First-principles data

We ran r2SCAN meta-GGA on Ti₄Nb₂Ge₃N₃ (C2/c, monoclinic) and found that its resistivity times mean free path along worst axis is 27.6 ×10⁻¹⁶ Ω m².
We ran r2SCAN+rVV10 on Cs₂Pd₂USe₄ (C2/m, monoclinic) and found that its nearest neighbours (Pd–Se) is 2.50 Å, its nearest neighbours (U–Se) is 2.80 Å and its nearest neighbours (Cs–Se) is 3.55 Å.
When MgCoRhSn (F-43m) is calculated with r2SCAN meta-GGA, the sizes of spin moments (with spin-orbit coupling, Co) is 1.43 μB.
When Co4Si (I4/m) (spins parallel) is calculated with DFT (PBEsol), the volume is 10 Å³ per atom.
When Sc₃Zr (P2₁/m, monoclinic) is calculated with r2SCAN meta-GGA, the log moment slope with log volume is 0.04 and the hydrostatic bulk modulus is 64.1 GPa.
We ran r2SCAN+rVV10 with HSE06 band edges on the interface between TiAl(101) and Ga₂O₃(100) (β-gallia type) and found that its electron barrier is 0.08 eV.
When Tb₃YS₆ (R3̄, rhombohedral) is calculated with r2SCAN+rVV10 shifted to the HSE06 gap (remark: 4f levels left out), the onset of direct absorption at 1 per μm is 3.72 eV, the calculated onset above band gap is 0.14 eV, the onset of direct absorption at 10 per μm is 4.00 eV, the direct absorption at 589 nm is 0.00 per μm and the efficiency of an ideal solar cell 0.5 μm thick by direct absorption is 0.6 %.
We ran HSE06 hybrid DFT on RbNaBeBr4 (P21/m) and found that its calculated band gap is 5.6 eV.